A neutral Rh monovacancy (site 2 of 3) in In6NiRh5 (P2/m, no. 10) (pure-element reservoirs, 24-atom supercell) was studied in DFT-HSE06 (remark: doubtful: it includes the strain energy of another functional's geometry), where its formation energy equals 1.26 eV.

Within rMS-RPBEl, PbPu3 (P4mm, no. 99) is found to have a density of states within about 0.4 eV of the Fermi level of 3.266 states/eV per atom and a largest spin moment on one atom of 5.387 μB.

wurtzite magnesium telluride (P6_3mc, no. 186) was studied in the RPA on two polymorphs, where its correction by the RPA to the energy above the start equals 0.0 meV per atom and its energy above the start by the RPA equals 0.0 meV per atom.

the Ta3Lu/a-ZrO2 interface was studied in DFT-r2SCAN (remark: a learned potential made the glass; this method failed a lab check: effective work function on HfO₂), where its effective work function equals 3.682 eV.

HfMo3Mn8 (P3m1) was studied in DFT-r2SCAN, where its states at Fermi level with spin-orbit coupling equals 0.69 per eV per atom.

Within r2SCAN+rVV10 and r2SCAN, In2ZnTe3S (P1, no. 1) (remark: signs depend on the cell's orientation) is found to have a piezoelectric stress coefficient (e11) of 0.03 C/m², a piezoelectric stress coefficient (e12) of 0.00 C/m², a piezoelectric stress coefficient (e13) of 0.01 C/m², a piezoelectric stress coefficient (e14) of 0.12 C/m², a piezoelectric stress coefficient (e15) of 0.00 C/m² and a piezoelectric stress coefficient (e16) of 0.02 C/m².

Within DFT-PBEsol, Ti2ScO5 (C2/c, no. 15) is found to have a net magnetic moment of 0.00 μB/atom.

Within DFT-r2SCAN, GaAu6Sr2Si (R-3m, no. 166) is found to have an absorption of a small sphere in water (400 to 700 nm) of 25 μm²/μm³ and an absorption of a small sphere in water (700 to 1350 nm) of 5.4 μm²/μm³.

the (221) FeNb2B2 surface (P4/mbm, no. 127) was studied in DFT-r2SCAN, where its surface energy equals 3.37 J/m2.

monolayer PtSTe stacked on monolayer GeS was studied in r2SCAN+rVV10 with HSE06 band edges, where its electron barrier from the lower sheet into the upper equals -0.671 eV.

CdRb2GeTe4 (I-42m, no. 121) was studied in r2SCAN+rVV10, where its electron mass (in the ab plane) equals 0.35 m_e and its electron mass (along c) equals 0.39 m_e.

Within DFT-r2SCAN, the (111) Re2TaHf surface (Fm-3m, no. 225) is found to have a surface energy of 3.45 J/m2.

Within DFT-r2SCAN, Al2ZnZr3 (P4/mmm, no. 123) is found to have an elastic constant (C11) of 132 GPa, an elastic constant (C12) of 101 GPa, an elastic constant (C13) of 91.3 GPa, an elastic constant (C33) of 142 GPa, an elastic constant (C44) of 92.2 GPa and an elastic constant (C66) of 35.9 GPa.

A disordered solid solution of AlxMo1−xN (x = 0.875) (P6_3mc, no. 186) was studied in DFT-r2SCAN, where its volume equals 10.8 Å³/atom.

Within HSE06 with spin–orbit coupling, electron transport in potassium hexafluorotitanate (P6_3mc, no. 186) (remark: The electrons are so heavy that they may hop rather than move in bands, which the calculation assumes) is found to have a highest power factor over relaxation time (300 K) of 5.1 ×10¹⁰ W/(m K² s), a highest power factor over relaxation time (600 K) of 3.4 ×10¹⁰ W/(m K² s) and a highest power factor over relaxation time (900 K) of 2.5 ×10¹⁰ W/(m K² s).

Within r2SCAN+rVV10, CeK2SbSe4 (P2/m, no. 10) is found to have an energy above hull of 17 meV/atom, a cohesive energy of 3.88 eV/atom, a density of 4.54 g/cm³ and a formation energy with spin-orbit coupling of -1.392 eV/atom.

Within DFT-r2SCAN, Ga2FeN3 (I-4m2, no. 119) is found to have a largest atomic moment of 3.39 μB, a magnetisation of 0.00 T and a lead of parallel spins over the best other order of -555 meV per magnetic atom.

Within DFT-HSE06, WNaF5 (C2/c, no. 15) is found to have a theoretical least direct gap of 2.62 eV.

Within DFT-r2SCAN, Mg2Cd5Te7 (R3m, no. 160) (uniaxial [0001] strain of -2.4%) is found to have a volume of 34.5 Å³/atom.

The 121Sb Mössbauer spectrum of La4Sb2AsSe (P2/m) was studied in r2SCAN+rVV10, where its mean isomer shift against InSb equals 1.11 mm/s.

Within DFT-HSE06, Ni at an interstitial site in amorphous Si4N2O5 (remark: this method failed its lab check in oxides; a learned potential made the glass; HSE06 spreads holes too much in silica) is found to have a standard deviation over sites of the transition level above valence band (+2/+1) of 0.36 eV and a standard deviation over sites of the transition level above valence band (+1/0) of 0.42 eV.

Within EAM (force field), Ni5CoPd3Pt (Pmm2) is found to have a lowest optical phonon at the zone centre (negative if imaginary) of 42.18 cm⁻¹.

Within DFT-r2SCAN, Ba3Al2H6P6O18 (R-3, no. 148) is found to have a shear modulus of 38.0 GPa, a Young's modulus of 96.3 GPa, a Poisson ratio of 0.27, a density of 3.58 g/cm³, a hydrostatic bulk modulus of 66.9 GPa and a universal anisotropy index of 0.23.

Cu5GeO4 (P21/c) was studied in DFT-HSE06, where its volume equals 12.2 Å³/atom.

Within DFT-r2SCAN, CrNbP (P-62m, no. 189) is found to have a states at the Fermi level of 0.52 per eV per atom.

Within HSE06+D3, In2Br4ICl (Cm, no. 8) is found to have a theoretical smallest direct gap of 3.481 eV.

A B monovacancy in barium tetrafluoroborate (C2/m, no. 12) was studied in r2SCAN with HSE06 band edges, where its zero phonon line (hole capture at charge -3) equals 5.86 eV, its relaxation energy (hole capture at charge -3) equals 1.93 eV, its mean phonon energy (hole capture at charge -3) equals 30 meV, its lower bound on the Huang Rhys factor (hole capture at charge -3) equals 64.9, its classical barrier to nonradiative capture (hole capture at charge -3) equals 2.00 eV and its emission peak if radiative (hole capture at charge -3) equals 3.93 eV.

HPbSeCl (C2/m) was studied in DFT-HSE06, where its theoretical band gap equals 2.44 eV.

Within DFT-r2SCAN, Ni24Fe3Si5 (Pm-3m, no. 221) is found to have a largest atomic moment of 3.23 μB, a magnetisation of 0.64 T, a size of the spin polarisation at Fermi level of 57 % and a lead of parallel spins over the best other order of 173 meV per magnetic atom.

the (113) BeW4B4 surface (Amm2, no. 38) was studied in DFT-r2SCAN, where its surface energy equals 2.77 J/m2.

Fe4PaP12 (Im-3, no. 204) was studied in DFT-r2SCAN, where its electron density of states mass equals 5.8 m_e, its effective density of conduction states at 300 K equals 3.5e+20 per cm³, its distance to the next conduction band of its spin equals 0.00 eV, its distance to the conduction bottom of the other spin equals 0.14 eV, its hole mass equals 2.4 m_e and its hole density of states mass equals 1.7 m_e.

CaRh2Al8 (Pbam) was studied in DFT-r2SCAN, where its electrons per atom (filled shells, Rh 4d) equals 8.5, its band centre from the Fermi level (filled shells, Rh 4d) equals -3.72 eV, its electrons per atom (filled shells, Al 3p) equals 2.2 and its band centre from the Fermi level (filled shells, Al 3p) equals -3.71 eV.